{"formula": "Pt3Sn4", "sg": "R-3m", "xc": "r2SCAN meta-GGA", "mean Bader charge (Pt) [e]": -1.06, "mean Bader charge (Sn) [e]": 0.80}
{"formula": "Gd2MnSbO7", "sg": "Imma", "xc": "r2SCAN+U", "mean Bader charge (Gd) [e]": 2.19, "mean Bader charge (Mn) [e]": 1.87, "mean Bader charge (Sb) [e]": 3.06, "mean Bader charge (O) [e]": -1.33}
{"formula": "Cs2RbSbBr6", "sg": "P2_1/c", "xc": "r2SCAN+rVV10", "mean Bader charge (Cs) [e]": 0.86, "mean Bader charge (Rb) [e]": 0.83, "mean Bader charge (Sb) [e]": 1.46, "mean Bader charge (Br) [e]": -0.67}
{"formula": "Sr12Pd6Bi", "sg": "Im-3", "xc": "r2SCAN meta-GGA", "mean Bader charge (Sr) [e]": 1.15, "mean Bader charge (Pd) [e]": -1.77, "mean Bader charge (Bi) [e]": -2.26}
{"formula": "C7H8BrCuNO", "sg": "P-1", "xc": "r2SCAN+rVV10", "mean Bader charge (N) [e]": -1.33, "mean Bader charge (H) [e]": 0.07, "mean Bader charge (Cu) [e]": 1.04, "mean Bader charge (C) [e]": 0.21, "mean Bader charge (O) [e]": -1.12, "mean Bader charge (Br) [e]": -0.59}
{"formula": "SrRh2(P2O7)2", "sg": "P-1", "xc": "r2SCAN meta-GGA", "mean Bader charge (Sr) [e]": 1.72, "mean Bader charge (Rh) [e]": 1.56, "mean Bader charge (P) [e]": 3.88, "mean Bader charge (O) [e]": -1.45}
{"formula": "TiTa2Ru", "sg": "I4/mmm", "xc": "r2SCAN meta-GGA", "mean Bader charge (Ti) [e]": 1.26, "mean Bader charge (Ta) [e]": 0.06, "mean Bader charge (Ru) [e]": -1.38}
{"formula": "C12H30N2O14", "sg": "P-1", "xc": "r2SCAN+rVV10", "mean Bader charge (C) [e]": 0.49, "mean Bader charge (H) [e]": 0.17, "mean Bader charge (O) [e]": -0.90, "mean Bader charge (N) [e]": 0.90}
{"formula": "Ti4Ta2NbMo2", "sg": "P-1", "xc": "r2SCAN meta-GGA", "mean Bader charge (Ti) [e]": 0.92, "mean Bader charge (Ta) [e]": -0.30, "mean Bader charge (Nb) [e]": -0.41, "mean Bader charge (Mo) [e]": -1.33}
{"formula": "CsRb2Al3F12", "sg": "R-3m", "xc": "r2SCAN meta-GGA", "mean Bader charge (Cs) [e]": 0.92, "mean Bader charge (Rb) [e]": 0.94, "mean Bader charge (Al) [e]": 2.64, "mean Bader charge (F) [e]": -0.89}
{"formula": "SrPdZn2", "sg": "Cmcm", "xc": "r2SCAN meta-GGA", "mean Bader charge (Sr) [e]": 1.35, "mean Bader charge (Pd) [e]": -1.05, "mean Bader charge (Zn) [e]": -0.15}
{"formula": "InTaS2", "sg": "P6_3/mmc", "xc": "r2SCAN meta-GGA", "mean Bader charge (In) [e]": 0.38, "mean Bader charge (Ta) [e]": 1.71, "mean Bader charge (S) [e]": -1.04}
{"formula": "BaMoON2", "sg": "C2221", "xc": "r2SCAN meta-GGA", "mean Bader charge (Ba) [e]": 1.55, "mean Bader charge (Mo) [e]": 2.36, "mean Bader charge (O) [e]": -1.27, "mean Bader charge (N) [e]": -1.32}
{"formula": "Na2AcIrO6", "sg": "P2_1/c", "xc": "r2SCAN meta-GGA", "mean Bader charge (Na) [e]": 0.88, "mean Bader charge (Ac) [e]": 2.31, "mean Bader charge (Ir) [e]": 2.47, "mean Bader charge (O) [e]": -1.09}
{"formula": "Y2NiPt3Ge4", "sg": "P-4m2", "xc": "r2SCAN meta-GGA", "mean Bader charge (Y) [e]": 1.82, "mean Bader charge (Ni) [e]": -0.21, "mean Bader charge (Pt) [e]": -1.37, "mean Bader charge (Ge) [e]": 0.17}
{"formula": "C16H10N4", "sg": "P21/c", "xc": "r2SCAN+rVV10", "mean Bader charge (C) [e]": 0.26, "mean Bader charge (H) [e]": 0.08, "mean Bader charge (N) [e]": -1.26}
{"formula": "BiAuS2", "sg": "Cm", "xc": "r2SCAN+rVV10", "mean Bader charge (Bi) [e]": 1.28, "mean Bader charge (Au) [e]": 0.12, "mean Bader charge (S) [e]": -0.70}
{"formula": "Y4Co", "sg": "Fdd2", "xc": "r2SCAN meta-GGA", "mean Bader charge (Y) [e]": 0.72, "mean Bader charge (Co) [e]": -2.87}
{"formula": "Pb2Pa2O7", "sg": "Cmmm", "xc": "r2SCAN meta-GGA", "mean Bader charge (Pb) [e]": 1.40, "mean Bader charge (Pa) [e]": 2.96, "mean Bader charge (O) [e]": -1.25}
{"formula": "Au3Sn2Ge2", "sg": "C2/m", "xc": "r2SCAN meta-GGA", "mean Bader charge (Au) [e]": -0.67, "mean Bader charge (Sn) [e]": 0.78, "mean Bader charge (Ge) [e]": 0.22}
{"formula": "C14H10O2", "sg": "P-1", "xc": "r2SCAN+rVV10", "mean Bader charge (C) [e]": 0.12, "mean Bader charge (H) [e]": 0.06, "mean Bader charge (O) [e]": -1.17}
{"formula": "Ti4Rh3Ir", "sg": "P4/mmm", "xc": "r2SCAN meta-GGA", "mean Bader charge (Ti) [e]": 1.46, "mean Bader charge (Rh) [e]": -1.41, "mean Bader charge (Ir) [e]": -1.60}
{"formula": "BaLaAgS3", "sg": "C2/m", "xc": "r2SCAN+rVV10", "mean Bader charge (Ag) [e]": 0.36, "mean Bader charge (Ba) [e]": 1.48, "mean Bader charge (La) [e]": 1.90, "mean Bader charge (S) [e]": -1.25}
{"formula": "Ni2Fe3V(PO4)6", "sg": "R3", "xc": "r2SCAN+U", "mean Bader charge (Ni) [e]": 1.47, "mean Bader charge (Fe) [e]": 2.07, "mean Bader charge (V) [e]": 2.45, "mean Bader charge (P) [e]": 3.90, "mean Bader charge (O) [e]": -1.46}
{"formula": "Fr2Pu3O8(TeO3)2", "sg": "P-1", "xc": "r2SCAN+U", "mean Bader charge (Fr) [e]": 0.93, "mean Bader charge (Pu) [e]": 2.76, "mean Bader charge (Te) [e]": 2.33, "mean Bader charge (O) [e]": -1.06}
{"formula": "Zr3CoC", "sg": "Cmcm", "xc": "r2SCAN meta-GGA", "mean Bader charge (Zr) [e]": 1.38, "mean Bader charge (Co) [e]": -1.96, "mean Bader charge (C) [e]": -2.17}
{"formula": "FeCo2", "sg": "I4/mmm", "xc": "r2SCAN meta-GGA", "mean Bader charge (Fe) [e]": 0.26, "mean Bader charge (Co) [e]": -0.13}
{"formula": "WAl5", "sg": "P6_322", "xc": "r2SCAN meta-GGA", "mean Bader charge (Al) [e]": 0.74}
{"formula": "LuMnF5", "sg": "C2/c", "xc": "r2SCAN+U", "mean Bader charge (Lu) [e]": 2.37, "mean Bader charge (Mn) [e]": 1.67, "mean Bader charge (F) [e]": -0.81}
{"formula": "Sc2Mg3Zn3", "sg": "Pm", "xc": "r2SCAN meta-GGA", "mean Bader charge (Sc) [e]": 1.32, "mean Bader charge (Mg) [e]": 1.24, "mean Bader charge (Zn) [e]": -2.12}
{"formula": "NiIn10S10", "sg": "Pbam", "xc": "r2SCAN meta-GGA", "mean Bader charge (Ni) [e]": -0.62, "mean Bader charge (In) [e]": 1.03, "mean Bader charge (S) [e]": -0.97}
{"formula": "Li6Bi2O7", "sg": "P2_1/c", "xc": "r2SCAN meta-GGA", "mean Bader charge (Li) [e]": 0.90, "mean Bader charge (Bi) [e]": 2.18, "mean Bader charge (O) [e]": -1.39}